LiHgPd2F8 (space group C2/m) | r²SCAN | unit cell volume 320.6 Å³ | number of atoms in the cell 24 | volume per atom 13.36 Å³
IrCu2Al (space group F-43m) | GGA-PBEsol | unit cell volume 202.9 Å³ | number of atoms in the cell 16 | volume per atom 12.68 Å³
Ti2IrPdGa2 (space group P-6m2) | r²SCAN | unit cell volume 89.82 Å³ | number of formula units Z 1
Hg2Cd2S3Te (space group R3m) | vdW-DF3-opt2 | unit cell volume (hexagonal axes, 24 atoms) 674.0 Å³ | volume per atom 28.08 Å³
Ca3Bi (space group P6_3/mmc) | GGA-PBE | unit cell volume 269.7 Å³ | number of formula units Z 2
Ag9Au (space group P4/mmm) | EAM (force field) | unit cell volume (10 atoms) 170.3 Å³
Zn3GeO5 (space group C2/m) | r²SCAN | unit cell volume 1502 Å³ | number of atoms in the cell 144
Sm2SiO4Te (space group P4/nbm) | GGA-PBE | unit cell volume 259.0 Å³ | number of formula units Z 2
silver chromite (AgCrO2) (space group C2/m) | GGA-PBEsol | unit cell volume 92.08 Å³ | number of formula units Z 2
AcCuCl4 (space group P-6) | r2SCAN+rVV10 | unit cell volume (18 atoms) 464.2 Å³ | volume per atom 25.79 Å³
C15 ZrW2 | GGA-PBE | unit cell volume (24 atoms) 448.6 Å³
Ta4Mo5 (space group P-3m1) | MACE-MPA-0 (machine-learned potential) | unit cell volume 150.0 Å³ | number of formula units Z 1